Simulation summary

## diamond cubic Si (Fd-3m), As on Si's site next to Sb on Si's site
r2SCAN results
(2+/+) thermodynamic transition level above the valence band edge: 0.47 eV
(+/0) thermodynamic transition level above the valence band edge: 0.67 eV

## YIn3Te4 (R-3m)
r²SCAN+rVV10 results
N(EF): 0.21 per eV per atom

## Mo2CrFe3 (R-3m)
r2SCAN results
B0: 170 GPa

## Ca3Cu6P5 (Pmmn)
r2SCAN results
partial DOS of Ca 3d states at EF per eV and Ca atom: 0.14
partial DOS of Cu 3d states at EF per eV and Cu atom: 0.17
partial DOS of P 3p states at EF per eV and P atom: 0.45